DFT results

Calculations on Rb2Sn2S3 (P21/c) (temperature: 600, bands: hse06, carriers: holes, doping: 19) with AMSET without the carriers' screening of phonons (r²SCAN's bands fitted to HSE06's, with spin-orbit coupling) yield a mobility of holes at 600 K by AMSET of 0.0 cm²/(V s), a mobility of holes at 600 K by AMSET along the second-best axis of 0.0 cm²/(V s), a share of polar phonons in the pure crystal's scattering of holes at 600 K of 94 %, a rate at which polar phonons scatter holes in the pure crystal at 600 K of 1056.8 per ps, a mobility with 10¹⁹ holes per cm³ at 600 K by AMSET of 0.0 cm²/(V s) and a conductivity with 10¹⁹ holes per cm³ at 600 K by AMSET of 1 S/cm.